First-principles data

Compound, Symmetry, Theory, Remark, Result
antiperovskite Ca3PbO, -, revPBE+D3(BJ), -, cell volume 110.4 Å³; number of formula units Z 1; volume per atom 22.08 Å³
ZrMnNi4Te6, Pm, r2SCAN+rVV10, doubtful, cell volume V 280.7 Å³; number of atoms in the cell 12
cubic SrZrO3, Pm-3m, PET-OMat-S (machine-learned potential), -, conventional cell volume (5 atoms) 72.69 Å³
Cu3AgHg2Si2Se4Te4, C2, MACE-MPA-0+D3(BJ) (machine-learned potential), -, cell volume (Z = 2) 827.5 Å³